Simulation summary

Calculations on Ta5Nb3Pt2 in Amm2 with rev-vdW-DF2 (remark: doubtful: it includes the strain energy of another functional's geometry) yield a mixing energy relative to Nb4Pt and Ta4Pt in the Fmmm structure of 1.797 meV per atom. Calculations on magnesium selenate in Cmcm with a calculation of effective masses (r2SCAN on HSE06's structure, without spin-orbit coupling) yield a magnitude of the exchange splitting of the conduction band edge of 0.00 eV, a splitting between the lowest and next conduction bands at the conduction band minimum of 1.46 eV, a minimum splitting between the top two valence bands near the VBM of 0.16 eV, a smallest principal effective mass of holes of 1.29 m_0, a largest principal effective mass of holes of 8.49 m_0 and an absolute VBM offset between spin channels of 0.00 eV. With HSE06 + spin-orbit coupling, we obtain for electron transport in CaSn(PO4)2 in C2/m a thermopower S with 1e+18 carriers/cm³ at 300 K of -441 μV K⁻¹, a thermopower S with 1e+19 carriers/cm³ at 300 K of -248 μV K⁻¹, a thermopower S with 1e+20 carriers/cm³ at 300 K of -90 μV K⁻¹ and a thermopower S with 1e+21 carriers/cm³ at 300 K of -26 μV K⁻¹. Calculations on AgAu2InSb2 in P-4m2 with DFT (PBEsol) (remark: without LO-TO splitting) yield a highest-frequency Γ mode without LO–TO splitting of 148 1/cm. With DFT (r2SCAN), we obtain for Ba2RhPdGa6 in R-3m a lightness in the CIE L*a*b* color space of 80, a CIELAB a* of -3, a CIELAB b* of 2 and a CIELAB chroma of 4. With r2SCAN+U, we obtain for Fe6OF11 in Cm a stiffness matrix element C44 of 26.9 GPa, a stiffness matrix element C55 of 53.1 GPa, a stiffness matrix element C66 of 27.9 GPa, a stiffness matrix element C15 of -8.2 GPa, a stiffness matrix element C25 of 32.6 GPa and a stiffness matrix element C35 of -9.2 GPa. Calculations on CaAgZnSi2 in I-4m2 (-1.5% biaxial strain in the (001) plane) with hybrid DFT (HSE06) yield a mean atomic volume of 18.2 Å³ per atom. Calculations on CsSr(CO3)2 in C2/c with DFT (r2SCAN) yield a plasma energy of 0.58 eV, a root-mean-square Fermi velocity of 0.70 ×10⁵ m/s, a ρ·λ of 110 ×10⁻¹⁶ Ω m², a minimum unscreened plasma frequency of 0.36 eV, a largest principal value of ωp of 0.71 eV and a resistivity × MFP along the best axis of 75.8 ×10⁻¹⁶ Ω m². Calculations on Pd5Pt3 in R-3m with DFT (r2SCAN) yield a spin polarisation at the Fermi level of -22 %. With DFT (PBEsol), we obtain for Hg3Zn2Te5 in R3m a mean atomic volume of 31.9 Å³ per atom. Calculations on cadmium orthogermanate in I-42d with DFT (PBEsol) (remark: without LO-TO splitting) yield a highest-frequency Γ mode without LO–TO splitting of 721 1/cm. Calculations on NaLi2AsS4 in I-42m with DFT (r2SCAN) yield an As 4s PDOS per atom integrated over occupied states of 1.4, an occupied As 4s band centre relative to the VBM of -12.53 eV, an As 4p PDOS per atom integrated over occupied states of 2.7, a S 3p PDOS per atom integrated over occupied states of 4.8 and an occupied S 3p band centre relative to the VBM of -1.64 eV. Calculations on Sc3Hf5P8 in R-3m with DFT (r2SCAN) yield a plasma energy of 5.17 eV, a root-mean-square Fermi velocity of 7.22 ×10⁵ m/s, a ρ·λ of 14.1 ×10⁻¹⁶ Ω m², a minimum unscreened plasma frequency of 5.03 eV, a largest principal value of ωp of 5.24 eV and a resistivity × MFP along the best axis of 13.7 ×10⁻¹⁶ Ω m². With r2SCAN with HSE06 band edges, we obtain for the Va_{Al} defect in ScAl3C3 in P63/mmc (site 4f at 1/3 2/3 0.63, in the growth that favours it most) an E_f(q = +3, EF = E_VBM) of 3.35 eV, an E_f(q = +1, EF = E_VBM) of 4.68 eV and an E_f(q = -3, EF = E_VBM) of 4.59 eV. Calculations on Au5InF8 in C2/m with hybrid DFT (HSE06) yield a computed band-gap energy of 1.97 eV. With r2SCAN+rVV10, we obtain for Ca6Bi3As in P21/c a mean atomic volume of 34.5 Å³ per atom.